{"formula": "ScMn3B2", "sg": "#191", "xc": "r2SCAN meta-GGA", "site moments (Sc) [μB]": -0.28, "site moments (Mn) [μB]": 2.16, "site moments (B) [μB]": -0.20}
{"formula": "BaRhPtSn2", "sg": "#129", "xc": "r2SCAN meta-GGA", "site moments (Rh) [μB]": 0.11}
{"formula": "Cu2Mn3TiS8", "sg": "#166", "xc": "r2SCAN meta-GGA", "site moments (Cu) [μB]": -0.12, "site moments (Mn) [μB]": 3.60, "site moments (Ti) [μB]": 0.28}
{"formula": "MnNi6Al", "sg": "#123", "xc": "r2SCAN meta-GGA", "site moments (Mn) [μB]": 3.53, "site moments (Al) [μB]": -0.04}
{"formula": "Sr3TiTaO7", "sg": "Imm2", "xc": "r2SCAN+U", "site moments (Ti) [μB]": 0.44}
{"formula": "CoMnS4", "sg": "#14", "xc": "r2SCAN meta-GGA", "site moments (Co) [μB]": -2.15, "site moments (Mn) [μB]": 4.12}
{"formula": "TiTaNi", "sg": "Fddd", "xc": "r2SCAN meta-GGA", "site moments (Ti) [μB]": 0.22, "site moments (Ta) [μB]": -0.06, "site moments (Ni) [μB]": -0.04}
{"formula": "Ti2Mn2Fe2GaAl", "sg": "#115", "xc": "r2SCAN meta-GGA", "site moments (Mn) [μB]": 3.29, "site moments (Fe) [μB]": 2.38, "site moments (Ga) [μB]": -0.06, "site moments (Al) [μB]": -0.08}
{"formula": "NaNpO3", "sg": "#9", "xc": "r2SCAN meta-GGA", "site moments (Np) [μB]": 1.75}
{"formula": "AgFe2I6Cl2", "sg": "#147", "xc": "r2SCAN+U+rVV10", "site moments (Ag) [μB]": -0.09, "site moments (Fe) [μB]": 3.68, "site moments (I) [μB]": 0.05, "site moments (Cl) [μB]": 0.17}
{"formula": "Ba2FePtO6", "sg": "#225", "xc": "r2SCAN+U", "site moments (Fe) [μB]": 3.93, "site moments (Pt) [μB]": 0.42, "site moments (O) [μB]": 0.20}
{"formula": "VMn2Rh3", "sg": "#47", "xc": "r2SCAN meta-GGA", "site moments (V) [μB]": 0.56}